NiPtCo2Al8 (P422) | MACE-MPA-0 (machine-learned potential) | conventional cell volume 174.3 Å³ | number of formula units Z 1
KMo6S8 (R-3) | r²SCAN | conventional cell volume (hexagonal axes) 887.0 Å³ | number of formula units Z 3
Al3MoO6 (R32) | r²SCAN+U | conventional cell volume (hexagonal axes, Z = 12) 1116 Å³ | volume per atom 9.300 Å³
Zr6HgAl6C9Sb2 (P-3m1) | r²SCAN+rVV10 | conventional cell volume 349.4 Å³ | number of atoms in the cell 24
CsRb2Au3Bi2 (R3m) | r²SCAN+rVV10 | conventional cell volume (hexagonal axes, Z = 3) 833.5 Å³ | volume per atom 34.73 Å³
KFe3S6 (I4/mcm) | r²SCAN | conventional cell volume 1049 Å³ | number of atoms in the cell 40
ScGa2RhO6 (P2_1/m) | r²SCAN | conventional cell volume (20 atoms) 227.6 Å³
LiYTeSe (R3m) | LDA | conventional cell volume (hexagonal axes, Z = 3) 287.0 Å³